Simulation summary

crystal, space group, system, theory, atomic volume [Å³ per atom]
ordered In0.5Al0.5Sb, "P2/m, #10", -, PET-MAD-S 1.6 (machine-learned potential), 26.4
Co3PtCu4, "P2/m, #10", (001) in-plane biaxial strain of +1.6%, PET-OMat-S (machine-learned potential), 12.2